Within r²SCAN, monoclinic Mo2As3 (space group C2/m, No. 12) is found to have an E_hull of 0.0 meV/atom, an energy of cohesion of 4.27 eV/atom, a density of states at the Fermi energy of 0.36 per eV per atom, a band value of the electronic specific heat coefficient of 4.20 mJ/(mol K²) and a crystallographic density D_x of 7.93 g/cm³.
cubic Mn23C6 (space group Fm-3m, No. 225) was studied in PBEsol+DMFT, where its electronic specific heat coefficient C_el/T equals 163.50 mJ/(mol K²).
Ba2Ag5Ge3 (space group P-4m2) was studied in r²SCAN, where its E_hull equals 126 meV/atom, its energy of cohesion equals 3.25 eV/atom, its density of states at the Fermi energy equals 0.35 per eV per atom, its band value of the electronic specific heat coefficient equals 8.3 mJ/(mol K²) and its crystallographic density D_x equals 7.14 g/cm³.
ZrAl2Ge (space group I4/mmm) was studied in r²SCAN, where its E_hull equals 36 meV/atom, its energy of cohesion equals 4.66 eV/atom, its density of states at the Fermi energy equals 0.40 per eV per atom, its band value of the electronic specific heat coefficient equals 3.80 mJ/(mol K²) and its crystallographic density D_x equals 5.23 g/cm³.
Within r²SCAN, cubic Zn4Se3S (space group P-43m, No. 215) is found to have an isochoric heat capacity C_V at T = 50 K of 60.8 J/(mol K), an isochoric heat capacity C_V at T = 100 K of 124.8 J/(mol K), an isochoric heat capacity C_V at T = 200 K of 173.6 J/(mol K), an isochoric heat capacity C_V at T = 298 K of 187.2 J/(mol K), an isochoric heat capacity C_V at T = 600 K of 196.0 J/(mol K) and an isochoric heat capacity C_V at T = 1000 K of 198.4 J/(mol K).
Within r²SCAN, hexagonal Zr5In3B (space group P6_3/mcm, No. 193) is found to have an E_hull of 0.0 meV/atom, an energy of cohesion of 5.16 eV/atom, a density of states at the Fermi energy of 0.58 per eV per atom, a band value of the electronic specific heat coefficient of 12.33 mJ/(mol K²) and a crystallographic density D_x of 7.23 g/cm³.
Within r²SCAN, tetragonal V4WMo4 (space group I4/mmm, No. 139) is found to have an E_hull of 14 meV/atom, an energy of cohesion of 5.58 eV/atom, a density of states at the Fermi energy of 0.67 per eV per atom, a band value of the electronic specific heat coefficient of 14.13 mJ/(mol K²), a crystallographic density D_x of 9.83 g/cm³ and a formation energy per atom including spin-orbit coupling of -0.109 eV/atom.
Within PBEsol+DMFT, orthorhombic TiWB (space group Cmcm, No. 63) is found to have an electronic specific heat coefficient C_el/T of 3.567 mJ/(mol K²).